Task: estimate the DFT-HSE06 result for MgBeGe2P4 (I-4) (remark: doubtful: it includes the strain energy of another functional's geometry).
Answer: E_f -0.31 eV atom⁻¹

Task: estimate the DFT-HSE06 result for SrMgGa4 (P-6m2).
Answer: E_f -0.35 eV atom⁻¹

Q: What does DFT-r2SCAN give for In9Ni2Rb (P6/mmm, hexagonal)?
A: The E_f is -0.20 eV atom⁻¹.

Q: What does SCAN give for Ag2Cu2Ni (Cm, monoclinic) (remark: doubtful: it includes the strain energy of another functional's geometry)?
A: The E_f is 0.18 eV atom⁻¹.

Q: What does DFT-PBEsol give for GaWP (C2, monoclinic) (remark: doubtful: it relaxed to a cell whose proportions differ from the given one's by over 8%)?
A: The E_f is -0.11 eV atom⁻¹.

Task: estimate the DFT-r2SCAN result for Pt12NiMn3 (P4/mmm, tetragonal).
Answer: E_f -0.40 eV atom⁻¹

Task: estimate the DFT-r2SCAN result for AlEuNaH6 (F-43m, cubic).
Answer: E_f -0.38 eV atom⁻¹

Task: estimate the RPA@r2SCAN result for Cu3Ga (I4/mmm).
Answer: E_f -0.12 eV atom⁻¹

Q: What does MACE-MPA-0 (machine-learned potential) give for MgGeSbAs (P1, triclinic)?
A: The E_f is -0.12 eV atom⁻¹.

Q: What does DFT-r2SCAN give for Al2Ca3P4 (Pnnm, orthorhombic)?
A: The E_f is -1.19 eV atom⁻¹.

Task: estimate the DFT-r2SCAN result for Mg2Gd2O5 (Cmcm, orthorhombic).
Answer: E_f -3.22 eV atom⁻¹

Task: estimate the vdW-DF3-opt2 result for GaAgCs2Cl6 (Fm-3m, cubic) (remark: doubtful: it includes the strain energy of another functional's geometry).
Answer: E_f -1.56 eV atom⁻¹

Task: estimate the DFT-HSE06 result for Al2FeSi (P6_3/mmc, hexagonal).
Answer: E_f -0.05 eV atom⁻¹

Task: estimate the DFT-r2SCAN result for MnTeS (F-43m).
Answer: E_f -0.61 eV atom⁻¹

Task: estimate the MS1 result for CSi9 (I-4, tetragonal).
Answer: E_f 0.07 eV atom⁻¹

Q: What does DFT-HSE06 give for AlHf7N2 (Fm-3m, cubic)?
A: The E_f is -0.77 eV atom⁻¹.

Q: What does r2SCAN+rVV10 give for AlY2Te (Cmcm, orthorhombic)?
A: The E_f is -1.07 eV atom⁻¹.

Q: What does DFT-r2SCAN give for Re2TaTi (Fm-3m, cubic)?
A: The E_f is -0.51 eV atom⁻¹.

Q: What does PET-OMat-S (machine-learned potential) give for InPSnS (R3m, rhombohedral)?
A: The E_f is -0.16 eV atom⁻¹.

Q: What does revTPSS give for Pd3Si (Pnma)?
A: The E_f is -0.65 eV atom⁻¹.
As measured, Pd3Si (Pnma) has a formation enthalpy of -253 kJ/mol (298 K).

Q: What does DFT-r2SCAN give for PtIrFeTa (Pmmm, orthorhombic)?
A: The E_f is -0.54 eV atom⁻¹.

Task: estimate the WC result for InAuZr (F-43m, cubic).
Answer: E_f -0.56 eV atom⁻¹

Q: What does DFT-r2SCAN give for Ti2Hf2N3 (I4/mmm, tetragonal)?
A: The E_f is -1.66 eV atom⁻¹.

Task: estimate the B3LYP result for half-Heusler HfNiSn (F-43m).
Answer: E_f -0.68 eV atom⁻¹